Task: estimate the r2SCAN+rVV10 result for PbYb₂S₄ (space group Pnma, #62).
Answer: energy above hull (E_hull) 93 meV atom⁻¹, atomisation energy per atom 4.46 eV per atom, total DOS at the Fermi energy 1.27 per eV per atom, bare Sommerfeld coefficient 20.86 mJ/(mol K²), crystallographic density Dx 6.67 g/cc and formation enthalpy with spin-orbit coupling -1.597 eV per atom
Experiment gives PbYb2S4 (phase not stated) a density of 6.902 g/cm³ (orthorhombic, X-ray density).

Q: What does DFT-r2SCAN give for Ni₂Rh₆Pt (space group C2/m, #12)?
A: The energy above hull (E_hull) is 45 meV atom⁻¹, the atomisation energy per atom is 5.28 eV per atom, the total DOS at the Fermi energy is 1.28 per eV per atom, the bare Sommerfeld coefficient is 27.18 mJ/(mol K²), the crystallographic density Dx is 12.85 g/cc and the formation enthalpy with spin-orbit coupling is 0.010 eV per atom.

Task: estimate the DFT-r2SCAN result for Sr₂Ni₃CuSb₄ (space group P4̄m2, #115).
Answer: energy above hull (E_hull) 25 meV atom⁻¹, atomisation energy per atom 3.73 eV per atom, total DOS at the Fermi energy 0.46 per eV per atom, bare Sommerfeld coefficient 10.9 mJ/(mol K²), crystallographic density Dx 7.13 g/cc and formation enthalpy with spin-orbit coupling -0.561 eV per atom

Task: estimate the DFT-r2SCAN result for CuIn2SeS3 (space group P1).
Answer: energy above hull (E_hull) 96 meV atom⁻¹, atomisation energy per atom 3.41 eV per atom, total DOS at the Fermi energy 0.50 per eV per atom, bare Sommerfeld coefficient 8.19 mJ/(mol K²) and crystallographic density Dx 4.59 g/cc

Q: What does DFT-r2SCAN give for Ru2Al3 (space group I4/mmm)?
A: The energy above hull (E_hull) is 0.0 meV atom⁻¹, the atomisation energy per atom is 5.44 eV per atom, the total DOS at the Fermi energy is 0.23 per eV per atom, the bare Sommerfeld coefficient is 2.75 mJ/(mol K²) and the crystallographic density Dx is 6.95 g/cc.

Q: What does DFT-r2SCAN give for Nb2VB6 (space group P6/mmm)?
A: The energy above hull (E_hull) is 21 meV atom⁻¹, the atomisation energy per atom is 6.82 eV per atom, the total DOS at the Fermi energy is 0.29 per eV per atom, the bare Sommerfeld coefficient is 6.12 mJ/(mol K²) and the crystallographic density Dx is 6.28 g/cc.

Q: What does DFT-r2SCAN give for Mn₅Ir (space group Cmmm, #65)?
A: The energy above hull (E_hull) is 12 meV atom⁻¹, the atomisation energy per atom is 4.11 eV per atom, the total DOS at the Fermi energy is 0.40 per eV per atom, the bare Sommerfeld coefficient is 5.64 mJ/(mol K²), the crystallographic density Dx is 9.20 g/cc and the formation enthalpy with spin-orbit coupling is -0.228 eV per atom.

Task: estimate the DFT-r2SCAN result for MoRu₃Ga₂ (space group P4/mmm, #123).
Answer: energy above hull (E_hull) 56 meV atom⁻¹, atomisation energy per atom 5.28 eV per atom, total DOS at the Fermi energy 0.69 per eV per atom, bare Sommerfeld coefficient 9.78 mJ/(mol K²) and crystallographic density Dx 10.74 g/cc

Q: What does DFT-r2SCAN give for Li₄Pd₃ (space group I4/mmm, #139)?
A: The energy above hull (E_hull) is 21 meV atom⁻¹, the atomisation energy per atom is 3.02 eV per atom, the total DOS at the Fermi energy is 0.22 per eV per atom, the bare Sommerfeld coefficient is 3.71 mJ/(mol K²) and the crystallographic density Dx is 6.14 g/cc.

Q: What does DFT-r2SCAN give for Pd₃Pt₄Ge (space group I4/mmm, #139)?
A: The energy above hull (E_hull) is 61 meV atom⁻¹, the atomisation energy per atom is 5.02 eV per atom, the total DOS at the Fermi energy is 1.14 per eV per atom, the bare Sommerfeld coefficient is 21.52 mJ/(mol K²), the crystallographic density Dx is 16.21 g/cc and the formation enthalpy with spin-orbit coupling is -0.149 eV per atom.

Task: estimate the DFT-r2SCAN result for Y4Ag (space group I4/mmm).
Answer: energy above hull (E_hull) 42 meV atom⁻¹, atomisation energy per atom 3.96 eV per atom, total DOS at the Fermi energy 1.04 per eV per atom, bare Sommerfeld coefficient 12.25 mJ/(mol K²) and crystallographic density Dx 5.18 g/cc

Q: What does DFT-r2SCAN give for Y5NbN6 (space group C2/m)?
A: The energy above hull (E_hull) is 45 meV atom⁻¹, the atomisation energy per atom is 6.46 eV per atom, the total DOS at the Fermi energy is 0.23 per eV per atom, the bare Sommerfeld coefficient is 6.6 mJ/(mol K²) and the crystallographic density Dx is 6.28 g/cc.

Task: estimate the DFT-r2SCAN result for ZrAuGe2 (space group P4/nmm).
Answer: energy above hull (E_hull) 67 meV atom⁻¹, atomisation energy per atom 4.65 eV per atom, total DOS at the Fermi energy 0.39 per eV per atom, bare Sommerfeld coefficient 3.72 mJ/(mol K²), crystallographic density Dx 9.92 g/cc and formation enthalpy with spin-orbit coupling -0.438 eV per atom

Task: estimate the DFT-r2SCAN result for Ba₂RhIrGa₆ (space group C2/m, #12).
Answer: energy above hull (E_hull) 15 meV atom⁻¹, atomisation energy per atom 3.97 eV per atom, total DOS at the Fermi energy 0.28 per eV per atom, bare Sommerfeld coefficient 6.6 mJ/(mol K²), crystallographic density Dx 7.41 g/cc and formation enthalpy with spin-orbit coupling -0.602 eV per atom

Task: estimate the DFT-r2SCAN result for Na3CrZr2S6 (space group C2/m).
Answer: energy above hull (E_hull) 35 meV atom⁻¹, atomisation energy per atom 4.55 eV per atom, total DOS at the Fermi energy 0.27 per eV per atom, bare Sommerfeld coefficient 7.7 mJ/(mol K²) and crystallographic density Dx 3.48 g/cc

Q: What does DFT-r2SCAN give for LaCo₂GeSi (space group I4mm, #107)?
A: The energy above hull (E_hull) is 1 meV atom⁻¹, the atomisation energy per atom is 4.98 eV per atom, the total DOS at the Fermi energy is 0.59 per eV per atom, the bare Sommerfeld coefficient is 7.00 mJ/(mol K²) and the crystallographic density Dx is 7.08 g/cc.

Q: What does DFT-r2SCAN give for Sc₄Ir₂Cu (space group R3̄m, #166)?
A: The energy above hull (E_hull) is 4 meV atom⁻¹, the atomisation energy per atom is 5.68 eV per atom, the total DOS at the Fermi energy is 0.62 per eV per atom, the bare Sommerfeld coefficient is 10.22 mJ/(mol K²), the crystallographic density Dx is 7.99 g/cc and the formation enthalpy with spin-orbit coupling is -0.779 eV per atom.

Q: What does DFT-r2SCAN give for Au₂AgAl (space group Imm2, #44)?
A: The energy above hull (E_hull) is 58 meV atom⁻¹, the atomisation energy per atom is 3.52 eV per atom, the total DOS at the Fermi energy is 0.22 per eV per atom, the bare Sommerfeld coefficient is 2.08 mJ/(mol K²), the crystallographic density Dx is 13.14 g/cc and the formation enthalpy with spin-orbit coupling is -0.209 eV per atom.

Q: What does DFT-r2SCAN give for NdPdTl (space group P6̄2m, #189) (remark: 4f levels left out)?
A: The energy above hull (E_hull) is 0.0 meV atom⁻¹, the total DOS at the Fermi energy is 0.74 per eV per atom, the bare Sommerfeld coefficient is 5.22 mJ/(mol K²), the crystallographic density Dx is 10.7 g/cc and the formation enthalpy with spin-orbit coupling is -0.743 eV per atom.

Q: What does DFT-r2SCAN give for Y2ZrCu6 (space group P6/mmm)?
A: The energy above hull (E_hull) is 62 meV atom⁻¹, the atomisation energy per atom is 4.31 eV per atom, the total DOS at the Fermi energy is 0.64 per eV per atom, the bare Sommerfeld coefficient is 13.68 mJ/(mol K²) and the crystallographic density Dx is 7.02 g/cc.

Q: What does DFT-r2SCAN give for Pd₇InSb₂ (space group I4/mmm, #139)?
A: The energy above hull (E_hull) is 31 meV atom⁻¹, the atomisation energy per atom is 4.08 eV per atom, the total DOS at the Fermi energy is 0.29 per eV per atom, the bare Sommerfeld coefficient is 6.9 mJ/(mol K²), the crystallographic density Dx is 10.23 g/cc and the formation enthalpy with spin-orbit coupling is -0.455 eV per atom.

Task: estimate the DFT-r2SCAN result for Hf₃V₃N (space group Fd3̄m, #227).
Answer: energy above hull (E_hull) 4 meV atom⁻¹, atomisation energy per atom 6.01 eV per atom, total DOS at the Fermi energy 0.81 per eV per atom, bare Sommerfeld coefficient 13.30 mJ/(mol K²), crystallographic density Dx 10.69 g/cc and formation enthalpy with spin-orbit coupling -0.600 eV per atom

Task: estimate the DFT-r2SCAN result for MgZr₂Cu₂ (space group P4₂/mnm, #136).
Answer: energy above hull (E_hull) 0.0 meV atom⁻¹, atomisation energy per atom 4.33 eV per atom, total DOS at the Fermi energy 0.70 per eV per atom, bare Sommerfeld coefficient 8.30 mJ/(mol K²) and crystallographic density Dx 6.18 g/cc

Q: What does DFT-r2SCAN give for Sc₂Pd₈Si (space group Immm, #71)?
A: The energy above hull (E_hull) is 107 meV atom⁻¹, the atomisation energy per atom is 4.88 eV per atom, the total DOS at the Fermi energy is 0.27 per eV per atom, the bare Sommerfeld coefficient is 7.2 mJ/(mol K²) and the crystallographic density Dx is 9.28 g/cc.